Within PET-MAD-S 1.6 (machine-learned potential), Sc2AlIn3N6 in P31m is found to have a unit cell volume of 170.8 Å³ and a number of atoms in the cell of 12.

B19 TiPt in Pmma was studied in EAM (force field), where its unit cell volume equals 64.88 Å³ and its number of atoms in the cell equals 4.

CoTe2 in P-3m1 was studied in AM05, where its unit cell volume equals 66.34 Å³ and its number of formula units Z equals 1.

BiSbSe2Te in R3m was studied in PBE+D3(BJ), where its unit cell volume (hexagonal axes, Z = 3) equals 433.3 Å³.